Computed values

With hybrid DFT (HSE06), we obtain for the aluminum–aluminum complex (Al<sub>Si</sub>–Al<sub>Si</sub>) in alpha-quartz SiO<sub>2</sub> a binding energy (positive if they attract) (Al_Si(-1) + Al_Si(0) → Al_Si–Al_Si(-1)) of 0.70 eV and a binding energy (positive if they attract) (Al_Si(-1) + Al_Si(-1) → Al_Si–Al_Si(-2)) of -1.37 eV.
Calculations on V<sub>12</sub>Si<sub>3</sub>As (space group Pmmm) with DFT (r2SCAN) yield a shear modulus of 83.9 GPa, a Young's modulus of 222 GPa, a Poisson ratio of 0.32, a density of 6.22 g/cm³ and a hydrostatic bulk modulus of 208 GPa.
With DFT (r2SCAN), we obtain for Ba12Ag6Zn (space group Im-3) a nearest neighbours (Ag–Ag) of 2.85 Å, a nearest neighbours (Ba–Ag) of 3.31 Å and a nearest neighbours (Ba–Zn) of 4.16 Å.
With hybrid DFT (HSE06), we obtain for KLi<sub>2</sub>Sb (space group Fm-3m) (remark: without LO-TO splitting) a highest zone-center phonon of 248 cm⁻¹.
Calculations on Ca<sub>3</sub>Pd<sub>2</sub>In<sub>3</sub>Ge (space group P-62m) with DFT (r2SCAN) yield an interband ε2 (3 eV) of 12 and an interband ε2 (5 eV) of 4.3.
Calculations on the tetragonal GeO<sub>2</sub> (100)/orthorhombic SiS<sub>2</sub> (010) interface with r2SCAN+rVV10 yield a work of separation of 0.194 J/m², a shortest distance across of 3.22 Å and an interface dipole of 0.141 eV.
With hybrid DFT (HSE06), we obtain for Mg<sub>2</sub>Zn<sub>4</sub>Se<sub>4</sub>TeS (space group Cm) (remark: doubtful: it includes the strain energy of another functional's geometry) a formation energy of -0.99 eV per atom.
With HSE06 + SOC, we obtain for AlAs0.375P0.625/In0.4375Al0.5625As0.4375P0.5625 on In0.4375Al0.5625As0.4375P0.5625(001) an electron barrier from the first layer into the second of 0.371 eV, a hole barrier from the first layer into the second of -0.0952 eV, a calculated first layer's gap of 1.74 eV and a calculated second layer's gap of 2.02 eV.
Calculations on a-Ta<sub>0.51</sub>Ti<sub>0.49</sub>O<sub>2.255</sub> with DFT (r2SCAN) (remark: a learned potential made the glass) yield a static dielectric constant of 23.1.
Calculations on AgBi<sub>2</sub>PuO<sub>8</sub> (space group C2/m) with DFT (r2SCAN) yield a field gradient Vzz (Ag) of -2.99 ×10²¹ V/m², a field gradient's asymmetry (Ag) of 0.94, a field gradient Vzz (Bi) of 15.6 ×10²¹ V/m², a field gradient's asymmetry (Bi) of 1, a quadrupole coupling size (Bi) of 160 MHz and a highest NQR line (Bi) of 24.3 MHz.
Calculations on Y<sub>4</sub>CN (space group C2/m) with DFT (r2SCAN) yield a shear modulus of 41 GPa and a Young's modulus of 105 GPa.
Calculations on PaCoAu (space group Cmcm) with DFT (r2SCAN) yield an electrons per atom (filled shells, Au 5d) of 9.6 and a band centre from the Fermi level (filled shells, Au 5d) of -4.70 eV.
Calculations on a neutral missing sulfur atom in Sr<sub>2</sub>SnS<sub>3</sub>F<sub>2</sub> (space group Pnma) (Wyckoff position 8d at (0.26, 0.63, -0.01), in the S-rich limit) with DFT (r2SCAN) yield a unrelaxed formation energy of 2.06 eV and a change of net moment of 0.0 μB.
Calculations on Ga2O3-SnO2-ZnO glass (27.4 mol% Ga2O3 and 21.7 mol% ZnO, balance SnO2) with r2SCAN+rVV10 (remark: a learned potential made the glass) yield a density of 5.946 g/cm³, a Young's modulus of 118.829 GPa, a mean coordination of the cations of 5.103, a mean bond length of 1.991 Å and a formation energy of -1.830 eV/atom.
With r2SCAN with HSE06 band edges, we obtain for Li on Be's site in Be2SeS (space group I-42d) (in the growth that favours it most) (remark: further charges may be stable) a formation energy with Fermi level at valence band top (charge 0) of 1.52 eV and a formation energy with Fermi level at valence band top (charge -1) of 2.19 eV.
Calculations on Sc<sub>3</sub>PtGa<sub>2</sub>AlGe<sub>2</sub> (space group Amm2) with DFT (r2SCAN) yield a states at the Fermi level per eV per atom of its element (Sc 3d) of 0.74, a states at the Fermi level per eV per atom of its element (Pt 5d) of 0.32, a states at the Fermi level per eV per atom of its element (Ga 4s) of 0.070, a states at the Fermi level per eV per atom of its element (Ga 4p) of 0.24, a states at the Fermi level per eV per atom of its element (Al 3p) of 0.21 and a states at the Fermi level per eV per atom of its element (Ge 4s) of 0.033.
Calculations on TcSe3O4 (space group Pm) with r2SCAN+rVV10 yield a calculated least direct gap of 0.35 eV.
With vdW-DF3-opt1, we obtain for Na<sub>2</sub>CdGeSe<sub>3</sub>S (space group Cm) a hole mass (harmonic mean over directions) of 0.777 m_e and an energy of mixing from Na2CdGeSe4 and Na2CdGeS4 in the I-42m structure of 2.848 meV/atom.
With hybrid DFT (HSE06), we obtain for Cs<sub>2</sub>Se<sub>4</sub>S (space group P-1) a calculated band gap of 1.46 eV.
Calculations on conduction electrons in monoclinic Ga<sub>2</sub>S<sub>3</sub> (space group Cc) with r2SCAN + SOC yield a Seebeck coefficient at 600 K (doping 1e+18 per cm³) of -439 μV/K, a Seebeck coefficient at 600 K (doping 1e+19 per cm³) of -250 μV/K, a Seebeck coefficient at 600 K (doping 1e+20 per cm³) of -130 μV/K and a Seebeck coefficient at 600 K (doping 1e+21 per cm³) of -70 μV/K.
With DFT (r2SCAN), we obtain for AsS (space group C2/c) (3 GPa) a hole mass (harmonic mean over directions) of 0.596 m_e.
Calculations on ordered InTe<sub>0.5</sub>S<sub>0.5</sub> (space group Pmn2<sub>1</sub>) (+2.4% [001] uniaxial strain) with PET-OMAD-S (machine-learned potential) yield a volume of 27.3 Å³ per atom.
With DFT (r2SCAN), we obtain for GdSi<sub>2</sub> on a Si (110) substrate, with segregated S an interface energy of 0.10 J/m².
With DFT (r2SCAN), we obtain for RbKAl<sub>2</sub>Sn<sub>2</sub> (space group P4mm) a wavelength (dip in reflectance) of 440 nm and a reflectance (dip in reflectance) of 45 %.